DFT results

r2SCAN predicts that K3Ta2NbO9 in P4/mmm has a volume of the conventional unit cell of 190.9 Å³, a number of formula units Z of 1 and a volume per atom of 12.72 Å³.

r2SCAN predicts that Hf8Ta in I4/mmm has a volume of the unit cell (Z = 2) of 392.6 Å³.

r²SCAN+U predicts that Ba15Cu8VO24 in C2 has a conventional cell volume (Z = 2) of 1635 Å³ and a volume per atom of 17.03 Å³.

PW91 gives Al3PAs2 in I-4m2 a volume of the conventional unit cell (12 atoms) of 270.9 Å³.

PBE gives InGa2BN4 in Cm a conventional cell volume (16 atoms) of 178.2 Å³ and a volume per atom of 11.13 Å³.

PET-MAD-S 1.6 (machine-learned potential) predicts that ZrVAl2 in I4/mmm has a unit-cell volume of 134.5 Å³, a number of formula units Z of 2 and a volume per atom of 16.81 Å³.

r2SCAN predicts that Y2Co3NiP4 in P-4m2 has a unit cell volume of 138.6 Å³, a number of atoms in the cell of 10 and a volume per atom of 13.86 Å³.

PET-MAD-S 1.6 (machine-learned potential) gives ZrSi5C6 in P-4m2 a unit cell volume (12 atoms) of 135.0 Å³.

PBEsol predicts that BaAg2Ga in R-3m has a cell volume (hexagonal axes, Z = 3) of 308.9 Å³.

PBEsol predicts that Sc2TiZn6 in P6/mmm has a unit cell volume of 143.1 Å³ and a number of atoms in the cell of 9.

r2SCAN predicts that Sc3TiSn2N2 in P3m1 has a conventional cell volume (Z = 1) of 129.8 Å³.

GFN1-xTB (tight binding) gives In4PAs3 in P3m1 a unit cell volume of 221.2 Å³, a number of formula units Z of 1 and a volume per atom of 27.65 Å³.

r2SCAN predicts that Rb2SF6 in R3m has a unit cell volume (hexagonal axes, Z = 3) of 466.8 Å³.

r2SCAN predicts that Sc6AuAl3 in P21/m has a cell volume (Z = 2) of 411.2 Å³.

r2SCAN predicts that C3A (Ca3Al2O6) in R-3 has a volume of the unit cell (hexagonal axes, Z = 9) of 1357 Å³ and a volume per atom of 13.71 Å³.

PET-MAD-S 1.6+D3(BJ) (machine-learned potential) predicts that Ga4Br3Cl in Cm (remark: doubtful: it relaxed to a cell whose proportions differ from the given one's by over 8%) has a unit cell volume of 451.0 Å³ and a number of formula units Z of 2.